1. C16H6Cl14Si2 (space group #2): r2SCAN+rVV10 energy above the ground-state hull 230 meV atom⁻¹, cohesive energy of the solid 4.72 eV atom⁻¹, calculated density 1.90 g/cc
2. Ag2MgTe2(0001) (space group #164): r2SCAN+rVV10 γ_surf 0.49 J m⁻²
3. Ti5Sb3 (space group #193): r²SCAN bare plasma frequency ω_pl 2.13 eV, rms Fermi velocity ⟨v_F²⟩^(1/2) 2.16 ×10⁵ m/s, ρ_0λ product 27.9 ×10⁻¹⁶ Ω m², minimum plasma energy ħω_p 1.63 eV, highest plasma frequency ω_p in any direction 2.88 eV, electrical resistivity times electron mean free path (ρ·λ) for transport along the best axis 17.8 ×10⁻¹⁶ Ω m²
4. ZnWO4 (space group P2/c): strained cells' stresses (r2SCAN+U) longitudinal modulus used as AMSET input 239 GPa
5. TaNb5S6 (space group #162): MACE-MPA-0 (machine-learned potential) lowest optical phonon frequency at Γ (imaginary shown as negative) -36.04 cm-1
6. Ag2In2GeS6 (space group Cc), at 300 K: r²SCAN lattice thermal conductivity 0.64 W/(m K), isotopically pure lattice thermal conductivity 0.64 W/(m K), κ_ph with boundary scattering for 100 nm grains 0.46 W/(m K), phonon thermal diffusivity D_ph 0.40 mm²/s, volumetric heat capacity at constant volume 1.61 MJ/(m³ K), heat-capacity-weighted anharmonic phonon linewidth as a percentage of frequency 5.3
7. BaCaCuH5 (space group #40): HSE calculated bandgap 3.05 eV
8. LiTlPb2Cl6 (space group #146): r2SCAN+rVV10 calculated bandgap 3.63 eV